Calculated properties

Pd3SrO6 (Cmmm) (temperature: 300) was studied in HSE06, where its BTE-calculated κ_latt in the direction of easiest heat flow at 300 K (DFT-HSE06) equals 52.39 W m⁻¹ K⁻¹, its HSE06-BTE average κ_lat at 300 K with no isotope scattering equals 48.24 W m⁻¹ K⁻¹, its four-phonon scattering rate normalized to the total rate for heat-carrying phonons at 300 K (BTE at the HSE06 level) equals 4.9 %, its cutoff MFP giving half of the total lattice thermal conductivity at 300 K by the BTE with the HSE06 hybrid functional equals 208.5 nm, its lattice thermal conductivity κa at 300 K (Boltzmann transport, HSE06 hybrid functional) equals 42.99 W m⁻¹ K⁻¹ and its lattice thermal conductivity κb at 300 K from HSE06 BTE calculations equals 43.36 W m⁻¹ K⁻¹. Within HSE06, MoAlO3 (R3c) (temperature: 300) (remark: without scattering by spins) is found to have a BTE-calculated κ_latt in the direction of easiest heat flow at 300 K (DFT-HSE06) of 13.20 W m⁻¹ K⁻¹, a HSE06-BTE average κ_lat at 300 K with no isotope scattering of 11.88 W m⁻¹ K⁻¹, a lattice thermal conductivity κa at 300 K (Boltzmann transport, HSE06 hybrid functional) of 10.81 W m⁻¹ K⁻¹, a lattice thermal conductivity κb at 300 K from HSE06 BTE calculations of 10.81 W m⁻¹ K⁻¹ and a HSE06 κph(300 K) along the crystallographic c axis from the Peierls–Boltzmann equation of 13.20 W m⁻¹ K⁻¹. Within HSE06, Ti3Zn2O8 (P4332) (temperature: 300) is found to have a BTE-calculated κ_latt in the direction of easiest heat flow at 300 K (DFT-HSE06) of 9.13 W m⁻¹ K⁻¹, a HSE06-BTE average κ_lat at 300 K with no isotope scattering of 9.18 W m⁻¹ K⁻¹, a four-phonon scattering rate normalized to the total rate for heat-carrying phonons at 300 K (BTE at the HSE06 level) of 5.6 %, a cutoff MFP giving half of the total lattice thermal conductivity at 300 K by the BTE with the HSE06 hybrid functional of 157.3 nm, a lattice thermal conductivity κa at 300 K (Boltzmann transport, HSE06 hybrid functional) of 9.13 W m⁻¹ K⁻¹ and a lattice thermal conductivity κb at 300 K from HSE06 BTE calculations of 9.13 W m⁻¹ K⁻¹. Al2Ge2O7 (C2/c) was studied in HSE06, where its BTE-calculated κ_latt in the direction of easiest heat flow at 300 K (DFT-HSE06) equals 13.09 W m⁻¹ K⁻¹. GaAlN2 (Pna21) (temperature: 300) was studied in HSE06, where its BTE-calculated κ_latt in the direction of easiest heat flow at 300 K (DFT-HSE06) equals 112.69 W m⁻¹ K⁻¹, its HSE06-BTE average κ_lat at 300 K with no isotope scattering equals 116.70 W m⁻¹ K⁻¹, its four-phonon scattering rate normalized to the total rate for heat-carrying phonons at 300 K (BTE at the HSE06 level) equals 1.9 %, its cutoff MFP giving half of the total lattice thermal conductivity at 300 K by the BTE with the HSE06 hybrid functional equals 814.2 nm, its lattice thermal conductivity κa at 300 K (Boltzmann transport, HSE06 hybrid functional) equals 111.40 W m⁻¹ K⁻¹ and its lattice thermal conductivity κb at 300 K from HSE06 BTE calculations equals 112.17 W m⁻¹ K⁻¹. Within HSE06, Be3V2O8 (C2) (temperature: 300) is found to have a BTE-calculated κ_latt in the direction of easiest heat flow at 300 K (DFT-HSE06) of 21.84 W m⁻¹ K⁻¹, a HSE06-BTE average κ_lat at 300 K with no isotope scattering of 20.05 W m⁻¹ K⁻¹, a four-phonon scattering rate normalized to the total rate for heat-carrying phonons at 300 K (BTE at the HSE06 level) of 3.3 %, a cutoff MFP giving half of the total lattice thermal conductivity at 300 K by the BTE with the HSE06 hybrid functional of 77.6 nm, a lattice thermal conductivity κa at 300 K (Boltzmann transport, HSE06 hybrid functional) of 19.42 W m⁻¹ K⁻¹ and a lattice thermal conductivity κb at 300 K from HSE06 BTE calculations of 20.29 W m⁻¹ K⁻¹. DySi3O (P-3m1) (temperature: 300) was studied in HSE06, where its BTE-calculated κ_latt in the direction of easiest heat flow at 300 K (DFT-HSE06) equals 23.52 W m⁻¹ K⁻¹, its HSE06-BTE average κ_lat at 300 K with no isotope scattering equals 17.87 W m⁻¹ K⁻¹, its four-phonon scattering rate normalized to the total rate for heat-carrying phonons at 300 K (BTE at the HSE06 level) equals 4.7 %, its cutoff MFP giving half of the total lattice thermal conductivity at 300 K by the BTE with the HSE06 hybrid functional equals 42.4 nm, its lattice thermal conductivity κa at 300 K (Boltzmann transport, HSE06 hybrid functional) equals 23.52 W m⁻¹ K⁻¹ and its lattice thermal conductivity κb at 300 K from HSE06 BTE calculations equals 23.52 W m⁻¹ K⁻¹. CaAs2P (P-1) (temperature: 300) was studied in HSE06, where its BTE-calculated κ_latt in the direction of easiest heat flow at 300 K (DFT-HSE06) equals 4.42 W m⁻¹ K⁻¹, its HSE06-BTE average κ_lat at 300 K with no isotope scattering equals 3.26 W m⁻¹ K⁻¹, its four-phonon scattering rate normalized to the total rate for heat-carrying phonons at 300 K (BTE at the HSE06 level) equals 7.6 %, its cutoff MFP giving half of the total lattice thermal conductivity at 300 K by the BTE with the HSE06 hybrid functional equals 17.5 nm, its lattice thermal conductivity κa at 300 K (Boltzmann transport, HSE06 hybrid functional) equals 2.51 W m⁻¹ K⁻¹ and its lattice thermal conductivity κb at 300 K from HSE06 BTE calculations equals 3.16 W m⁻¹ K⁻¹.